Calculated properties

PBE predicts that indium gold sulfide (In3Au5S4) (C2/m, no. 12) has a unit cell volume (Z = 2) of 623.9 Å³ and a volume per atom of 25.99 Å³.

r²SCAN predicts that Al2Ca5O14Si3 (P1, no. 1) has a volume of the unit cell of 323.8 Å³ and a number of formula units Z of 1.